DFT results

1. Ti4GeN2 (space group Cmcm): r2SCAN magnetic moment 0.00 μ_B/atom
2. orthorhombic Y₇Pd₂S₂ (space group Imm2, #44): r2SCAN magnetic moment 0.07 μ_B/atom
3. Rb3Cu2F6 (space group I4/mmm): r²SCAN+U magnetic moment 0.09 μ_B/atom
4. LiFeBr4 (space group Cmmm): rSCAN magnetic moment 0.00 μ_B/atom
5. orthorhombic ZrMnAl (space group Amm2, #38): r2SCAN magnetic moment 0.38 μ_B/atom
6. BiScO3 (space group R3c): HSE06 magnetic moment 0.00 μ_B/atom
7. SrCo2Ga (space group P63/mmc): r2SCAN magnetic moment 0.00 μ_B/atom
8. monoclinic UW₂Se₆ (space group Cm, #8): HSE06+D3 (remark: the magnetic order is undecided) magnetic moment 0.00 μ_B/atom
9. trigonal CsNiInCl₆ (space group P312, #149): r²SCAN+U+rVV10 magnetic moment 0.22 μ_B/atom
10. monoclinic RbAcCoO₄ (space group P2₁/m, #11): r²SCAN+U magnetic moment 0.00 μ_B/atom
11. hexagonal La₃FeGaS₇ (space group P6₃, #173): r2SCAN magnetic moment 0.00 μ_B/atom
12. rhombohedral NaCuF₂ (space group R3̄m, #166): HSE06+D3 magnetic moment 0.00 μ_B/atom
13. spinel zinc chromite: B3LYP (remark: in its own antiferromagnetic order) magnetic moment 0.00 μ_B/atom
14. orthorhombic LaCoNi₄ (space group Cmmm, #65): r2SCAN magnetic moment 0.54 μ_B/atom
15. orthorhombic CaDy₂Ta₂WN₆ (space group C222₁, #20): r2SCAN (remark: 4f moments left out) magnetic moment 0.00 μ_B/atom
16. monoclinic dicobalt phosphide (space group Pm, #6): r2SCAN magnetic moment 0.00 μ_B/atom